Computed values

Task: estimate the PET-OMAD-S (machine-learned potential) result for Y3PSb2 (P-3m1).
Answer: lowest ω_opt(Γ) (< 0 if imaginary) 92.79 cm^-1